Compound & Space group & Theory & Reflectance at 450 nm [%] & Reflectance at 550 nm [%] & Reflectance at 633 nm [%] & Reflectance at 650 nm [%] \\
\hline
tetragonal Ba2Au4SnGe3 & P-4m2 & r2SCAN & 48 & 47 & 50 & 53 \\
orthorhombic La2Ni & Cmcm & r2SCAN & 56 & 61 & 62 & 62 \\
cubic thallium(III) oxide (Tl2O3) & Ia-3 & r2SCAN & 20 & 21 & 21 & 21 \\
cubic La3Ru4Ga4 & I-43m & r2SCAN & 51 & 45 & 45 & 45 \\
tetragonal Ti2Ni2Cu & P4/mbm & r2SCAN & 57 & 55 & 56 & 55 \\
tetragonal TiTaPd4 & P4/mmm & r2SCAN & 53 & 50 & 47 & 47 \\
hexagonal Sr3Zn2Ga4 & P-6m2 & r2SCAN & 37 & 54 & 50 & 47 \\
orthorhombic LaPd2Cu3 & Cmmm & r2SCAN & 55 & 60 & 61 & 61 \\
hexagonal Hf4C2SbP & P-6m2 & r2SCAN & 45 & 51 & 55 & 55 \\
MgPtZn11 & C2/m & r2SCAN & 73 & 74 & 75 & 75 \\
orthorhombic ZrSnSe4 & Pmn21 & r2SCAN+rVV10 & 32 & 31 & 33 & 34 \\
monoclinic NiPt3B2 & C2/m & r2SCAN & 47 & 50 & 57 & 58 \\
BaTiSe3 & Cmc21 & r2SCAN+rVV10 & 30 & 32 & 36 & 36 \\
orthorhombic Y4AlSn3 & Pmm2 & r2SCAN & 45 & 44 & 42 & 41 \\
orthorhombic CaCoSi2 & Cmcm & r2SCAN & 38 & 40 & 49 & 51 \\
orthorhombic Sr6Au5Sn & Immm & r2SCAN & 24 & 53 & 66 & 67 \\
cubic V6CrSi & Pm-3 & r2SCAN & 57 & 63 & 62 & 63 \\
tetragonal Sr2Ag4BiSb3 & P-4m2 & r2SCAN+rVV10 & 45 & 38 & 36 & 34 \\
hexagonal Zr5Sb3O & P63/mcm & r2SCAN & 44 & 48 & 58 & 59 \\
CaHf4S8 & R-3m & r2SCAN & 31 & 19 & 13 & 12 \\
SrAgGa4 & Cmcm & r2SCAN & 70 & 74 & 73 & 73 \\
Ca2PtGeSi2 & Fmmm & r2SCAN & 40 & 40 & 37 & 37 \\
monoclinic Y4Ir2InGe4 & C2/m & r2SCAN & 49 & 48 & 49 & 49 \\
tetragonal InSn2Se4 & I-42d & r2SCAN+rVV10 & 32 & 39 & 39 & 38 \\